First-principles data

With r2SCAN+D3(BJ)-ATM, we obtain for NbW2S3Te3 in Cm a cell volume V of 413.1 Å³ and a number of formula units Z of 2.

With GGA-PBE, we obtain for In3AlP2N2 in Amm2 a cell volume V (16 atoms) of 308.0 Å³.

With r²SCAN, we obtain for intermetallic Pd3Au3Zn2Al4 in P-3m1 a cell volume V (Z = 1) of 179.3 Å³.

Calculations on intermetallic Ti5MoZn2 in I4/mmm with r²SCAN yield a cell volume V of 256.5 Å³ and a number of formula units Z of 2.

Calculations on K2Sn2S5 in C2/c with r²SCAN yield a cell volume V of 965.9 Å³, a number of formula units Z of 4 and a volume per atom of 26.83 Å³.

Calculations on intermetallic LiCu3Be2 in P4/mmm with r²SCAN yield a cell volume V (Z = 1) of 63.66 Å³.

With r²SCAN, we obtain for Sn2Ge3PI in Fdd2 a cell volume V (56 atoms) of 1497 Å³.

Calculations on Cs2PbF6 (cesium lead fluoride) in P-3m1 with r²SCAN yield a cell volume V of 179.0 Å³ and a number of atoms in the cell of 9.

Calculations on MgZnAl4O8 (magnesium zinc aluminum oxide) in Amm2 with GGA-PBEsol yield a cell volume V of 241.7 Å³ and a number of formula units Z of 2.

With GGA-PBEsol, we obtain for MgNiGaO4 (magnesium nickel gallium oxide) in Imma a cell volume V of 275.5 Å³, a number of atoms in the cell of 28 and a volume per atom of 9.839 Å³.

With r²SCAN, we obtain for Ti4Al2C3 in P-3m1 a cell volume V (Z = 1) of 114.3 Å³ and a volume per atom of 12.70 Å³.

Calculations on Nb3WSe8 (niobium tungsten selenide) in Imm2 with PBE+D3(BJ) yield a cell volume V (Z = 2) of 500.1 Å³.

Calculations on intermetallic Mo3Al2Cu3 in P-4m2 with WC yield a cell volume V (8 atoms) of 110.8 Å³.

With r²SCAN, we obtain for intermetallic Nb6MoPt in I4/mmm a cell volume V of 276.8 Å³ and a number of formula units Z of 2.

With GGA-PBEsol, we obtain for hexagonal Gd2O3 a cell volume V (5 atoms) of 69.37 Å³.

Calculations on Cu2GeS3 in P31m with r²SCAN yield a cell volume V of 221.9 Å³, a number of atoms in the cell of 12 and a volume per atom of 18.49 Å³.